Simulation summary

Crystal	Symmetry	System	Method	Result	measured
Ba₂CmF₈	C2/m, #12	-	r²SCAN	sizes of spin moments (with spin-orbit coupling, Cm) 5.36 μB; net spin moment (with spin-orbit coupling) 5.83 μB per formula unit	-
t-hafnium oxide	-	gap: HSE06, wavelength: 589, thickness: 500	r²SCAN with independent particles and HSE06's gap, at long wavelengths	long-wave refractive index by independent particles 2.10; long-wave birefringence by independent particles 0.087	HfO2 (phase not stated): refractive index = 1.95 (infrared)
Np₄PuS₁₀	I4/m, #87	-	r²SCAN	electrons per atom (filled shells, Np 6d) 2.2; electrons per atom (filled shells, Np 5f) 4.0; band centre from the valence band top (filled shells, Np 5f) -0.84 eV; electrons per atom (filled shells, Pu 6d) 2.2; electrons per atom (filled shells, Pu 5f) 5.1; band centre from the valence band top (filled shells, Pu 5f) -1.40 eV	-
CaZrPt2	P4/mmm	-	r²SCAN	colour CIELAB (L*) 75; colour CIELAB (a*) 6; colour CIELAB (b*) 4; colour CIELAB (C*) 7	-
Sr2InRhO6	Fm-3m	-	r²SCAN	nearest neighbours (Rh–O) 1.94 Å; nearest neighbours (In–O) 2.09 Å; nearest neighbours (Sr–O) 2.85 Å	-
Fe₂Pt₆B	Fm3̄m, #225	-	r²SCAN	states at the Fermi level per eV per atom of its element (Fe 3d) 0.79; states at the Fermi level per eV per atom of its element (Pt 5d) 0.13; states at the Fermi level per eV per atom of its element (B 2p) 0.057	-
Ag₄Zn	I4/m, #87	-	r²SCAN	unscreened plasma energy of free electrons 9.20 eV; plasmonic quality −ε1/ε2 at 633 nm 11; sunlight absorbed by an opaque piece 10 %; daylight through a 10 nm film 56 %; width of hyperbolic range 0.00 eV; mean interband ε2 from 800 to 2500 nm 6.4	-
CuPt-ordered In₀.₅Ga₀.₅P	-	-	r²SCAN	rms displacement along one axis at 0 K (In) 0.040 Å; rms displacement along one axis at 0 K (Ga) 0.043 Å; rms displacement along one axis at 0 K (P) 0.048 Å	-